monoclinic Ag1 Cu2 O4 V1 (C2/c) / PBE+U / cell volume (Z = 4) 440.0 Å³
trigonal As1 Ge1 In1 S1 (P3m1) / rev-vdW-DF2 / cell volume (4 atoms) 101.3 Å³ / volume per atom 25.32 Å³
monoclinic Mg1 O5 Zn4 (C2/m) / r²SCAN+D4 / cell volume 191.0 Å³ / number of atoms in the cell 20 / volume per atom 9.552 Å³
rhombohedral Na1 Se2 Y1 (R-3m) / r²SCAN+rVV10 / cell volume (hexagonal axes, Z = 3) 301.8 Å³
trigonal Al3 As1 Ga1 Sb3 (P3m1) / PBEsol / cell volume 221.4 Å³ / number of atoms in the cell 8 / volume per atom 27.68 Å³
rhombohedral Ga1 O1 Ti2 (R3m) / vdW-DF3-opt1 / cell volume (hexagonal axes, 12 atoms) 151.1 Å³
tetragonal Ca1 Co7 F16 (I422) / r²SCAN+U / cell volume 517.0 Å³ / number of formula units Z 2
rhombohedral Ba1 Ca3 Cu2 Rh6 (R3m) / PBEsol / cell volume (hexagonal axes) 629.3 Å³ / number of formula units Z 3
rhombohedral Np3 Pa1 Rb4 Te8 (R-3m) / r²SCAN+rVV10 / cell volume (hexagonal axes, Z = 3) 1839 Å³
TlPaO3 (Pm-3m) / r2SCAN / cell volume 83.95 Å³ / number of formula units Z 1 / volume per atom 16.79 Å³
tetragonal Ni7 Ti1 (P4/mmm) / r2SCAN / cell volume 87.76 Å³ / number of atoms in the cell 8
tetragonal Cu3 Sb1 Se4 (I-42m) / PBEsol / cell volume 354.1 Å³ / number of formula units Z 2
tetragonal Fe2B (I4/mcm) / PBEsol / cell volume (12 atoms) 103.4 Å³
monoclinic Sn2 Sr8 Zn1 (C2/m) / r2SCAN / cell volume (Z = 2) 886.2 Å³ / volume per atom 40.28 Å³
Zr2Ir (Pnma) / r2SCAN / cell volume (Z = 4) 246.4 Å³
cubic Gd1 O1 (F-43m) / r2SCAN / cell volume (Z = 4) 153.7 Å³ / volume per atom 19.21 Å³
cubic CsPbCl3 (Pm-3m) / MACE-MPA-0 (machine-learned potential) / cell volume (5 atoms) 190.3 Å³
In1 N1 / PET-OMAD-S (machine-learned potential) / cell volume 62.12 Å³ / number of atoms in the cell 4
orthorhombic Hg1 Mg1 Se2 (Pmn2_1) / WC / cell volume (8 atoms) 215.4 Å³
monoclinic Ba1 Br6 Tc1 (C2/m) / r²SCAN+rVV10 / cell volume 490.6 Å³ / number of atoms in the cell 16
monoclinic Mo4 Se5 Te3 (Pm) / PBE+D3(BJ) / cell volume 258.1 Å³ / number of atoms in the cell 12 / volume per atom 21.51 Å³
orthorhombic Al1 In2 Sb3 (Imm2) / PBEsol / cell volume (12 atoms) 392.6 Å³
orthorhombic Fe3 Ga3 Mn2 (Pmmm) / r2SCAN / cell volume (8 atoms) 103.5 Å³
Ba2SrCaP2O (Immm) / r2SCAN / cell volume 381.2 Å³ / number of formula units Z 2
rhombohedral C3 Nb4 P1 (R-3m) / TM / cell volume (hexagonal axes) 295.7 Å³ / number of atoms in the cell 24 / volume per atom 12.32 Å³
rhombohedral Hg7 Se5 Te2 (R3m) / PBEsol / cell volume (hexagonal axes, Z = 3) 1285 Å³
MnP-type PdGe (Pnma) / PET-OMat-S (machine-learned potential) / cell volume 133.0 Å³ / number of atoms in the cell 8
trigonal Cd1 Se2 Zn1 (P3m1) / SCAN / cell volume 101.6 Å³ / number of formula units Z 1
trigonal C2 Si1 W1 (P3m1) / PBEsol / cell volume (Z = 2) 91.32 Å³
trigonal K1 Na1 Nb2 Se4 (P-3m1) / r²SCAN+rVV10 / cell volume (8 atoms) 170.5 Å³
monoclinic Si3 Sn1 (C2/m) / PBEsol / cell volume 369.1 Å³ / number of formula units Z 4
Ni9S8 (Fm-3m) / r²SCAN+rVV10 / cell volume (Z = 4) 988.0 Å³ / volume per atom 14.53 Å³